Calculated properties

Within r²SCAN-L, yttrium indium oxide (space group Pnma, no. 62) is found to have a unit-cell volume of 260.5 Å³ and a number of atoms in the cell of 20.

SnRhRuY (space group F-43m, no. 216) was studied in PET-MAD-S 1.6 (machine-learned potential), where its volume of the unit cell equals 284.7 Å³ and its number of formula units Z equals 4.

Within r²SCAN, Al2Cd2O5 (space group R3m, no. 160) is found to have a cell volume V (hexagonal axes) of 317.1 Å³ and a number of atoms in the cell of 27.

Nb3Re2Sb2 (space group I4/mmm) was studied in r²SCAN, where its unit cell volume (14 atoms) equals 286.9 Å³ and its volume per atom equals 20.49 Å³.

ZnBeCd4Se2Te4 (space group P3m1, no. 156) was studied in PET-OMAD-S (machine-learned potential), where its cell volume V (Z = 1) equals 350.1 Å³ and its volume per atom equals 29.18 Å³.

InKCs2Br4 (space group P2/m, no. 10) was studied in GGA-PBEsol, where its unit cell volume (Z = 1) equals 321.9 Å³.

Sn2GePb2 (space group R3m, no. 160) was studied in MACE-MPA-0 (machine-learned potential), where its unit cell volume (hexagonal axes) equals 1070 Å³ and its number of formula units Z equals 6.

RuRh5 (space group P4/mmm, no. 123) was studied in GGA-PBEsol, where its unit cell volume equals 80.84 Å³, its number of atoms in the cell equals 6 and its volume per atom equals 13.47 Å³.